r2SCAN meta-GGA predicts that MgScInAl in Pmmm has a lattice constant a of 4.268 Å, a lattice constant b of 4.319 Å, a lattice constant c of 4.376 Å, a density of 4.345 g/cm³ and a mean distance to the nearest neighbour of 3.036 Å.
r2SCAN meta-GGA predicts that Ba2Pt2Ge in C2/c has a quadrupole coupling size (Ge) of 10.8 MHz and a highest NQR line (Ge) of 1.80 MHz.